Within HISS, orthorhombic Nb8Rh (Fmmm) is found to have a unit-cell volume (Z = 4) of 619.0 Å³.

Within r²SCAN+D3(BJ)+SOC, tetragonal AuAlSiSe4 (I-4) is found to have a unit-cell volume (14 atoms) of 330.0 Å³.

Within HISS, 8H-ZnS (P63mc) is found to have a unit-cell volume (16 atoms) of 313.3 Å³.

Within optB88-vdW, tetragonal indium bismuthide (P4/nmm) is found to have a unit-cell volume of 129.7 Å³ and a number of atoms in the cell of 4.